First-principles data

According to PBE, B1 LiH has a unit cell volume of 64.90 Å³, a number of formula units Z of 4 and a volume per atom of 8.113 Å³.
At the MACE-MPA-0 (machine-learned potential) level, MgHg3STe3 (Pm, #6) shows a unit-cell volume of 271.2 Å³ and a number of formula units Z of 1.
According to LDA, tetragonal MoB has a cell volume of 159.9 Å³ and a number of atoms in the cell of 16.
At the r2SCANh level, Mg16TcAs7N24 (P1, #1) shows a unit-cell volume (Z = 1) of 577.4 Å³.
According to r²SCAN, Ga5Sb3S (P63/mcm, #193) has a unit cell volume (Z = 2) of 404.5 Å³.
According to rev-vdW-DF2, BiIn2YTe6 (Cm, #8) has a volume of the conventional unit cell of 667.4 Å³, a number of atoms in the cell of 20 and a volume per atom of 33.37 Å³.
At the MACE-MPA-0 (machine-learned potential) level, Co7Pt (P-6m2, #187) shows a unit-cell volume (Z = 1) of 92.75 Å³.
At the r²SCAN level, BiPb2TaO6 (I4/m, #87) shows a volume of the conventional unit cell (Z = 2) of 299.5 Å³.
At the r²SCAN level, V6Mo5Sn (Immm) shows a cell volume V of 353.0 Å³ and a number of formula units Z of 2.
At the r²SCAN level, TaRe3B2 (Fmm2, #42) shows a cell volume (Z = 4) of 287.0 Å³.
At the PET-OMat-S (machine-learned potential) level, K3SF (Pm-3m) shows a unit cell volume (Z = 1) of 132.3 Å³.
At the Stillinger-Weber (force field) level, CdZnS2 (P3m1, #156) shows a volume of the conventional unit cell of 177.2 Å³ and a number of formula units Z of 2.
At the mBEEF level, Hf2InP (P63/mmc, #194) shows a unit-cell volume (Z = 2) of 160.9 Å³.
According to r²SCAN, TaTe4 (P4/mcc, #124) has a volume of the conventional unit cell (Z = 2) of 303.0 Å³ and a volume per atom of 30.30 Å³.
According to r²SCAN, Zn2Si2P2SbAs (C2, #5) has a unit-cell volume of 343.7 Å³, a number of formula units Z of 2 and a volume per atom of 21.48 Å³.
At the r²SCAN level, Sc3O2S2 (P-6m2, #187) shows a unit cell volume of 206.9 Å³, a number of atoms in the cell of 14 and a volume per atom of 14.78 Å³.
At the r2SCAN+rVV10 level, Ba3Al3C16 (P6/mmm) shows a conventional cell volume of 337.9 Å³ and a number of atoms in the cell of 22.
According to RPBE, MgAlCH (P4/mmm, #123) has a unit-cell volume of 41.37 Å³ and a number of atoms in the cell of 4.
According to r²SCAN, CuF (Fm-3m, #225) has a unit-cell volume (Z = 4) of 90.80 Å³.
At the HSE06 level, KICl2 (P63/mmc, #194) shows a cell volume (8 atoms) of 343.2 Å³.
According to r2SCAN+rVV10, Li2Cd2BrCl5 (P1, #1) has a cell volume (10 atoms) of 219.2 Å³ and a volume per atom of 21.92 Å³.
According to r2SCAN+rVV10, BaMnO2 (P4/mmm, #123) has a conventional cell volume of 60.28 Å³ and a number of atoms in the cell of 4.
According to HSE06, Ba2Zn3Ga (Pmm2, #25) has a cell volume V of 175.6 Å³ and a number of formula units Z of 1.
According to r²SCAN, Sr3Cu2AgZn3 (P-62c, #190) has a cell volume (Z = 2) of 417.0 Å³.
At the optB86b-vdW level, ThOI2 (R3m, #160) shows a conventional cell volume (hexagonal axes, 12 atoms) of 344.3 Å³.
According to r2SCAN+rVV10, MnPdAs (P-62m) has a unit cell volume of 143.4 Å³, a number of atoms in the cell of 9 and a volume per atom of 15.93 Å³.
At the PBEsol level, MgZnSSe (P3m1) shows a unit cell volume of 179.8 Å³ and a number of atoms in the cell of 8.
At the r²SCAN level, ScPd6Si2 (P-62m, #189) shows a unit-cell volume (9 atoms) of 133.9 Å³.
At the PBE level, YAl3N4 (Cmmm, #65) shows a conventional cell volume (16 atoms) of 162.2 Å³.
According to PBEsol, V2CoGa (Ama2, #40) has a volume of the conventional unit cell (Z = 4) of 196.1 Å³.
At the PBEsol level, wurtzite InN (P63mc) shows a conventional cell volume (Z = 2) of 61.60 Å³.
At the PBEsol level, K2GeF6 (P-3m1, #164) shows a volume of the conventional unit cell of 127.5 Å³, a number of atoms in the cell of 9 and a volume per atom of 14.16 Å³.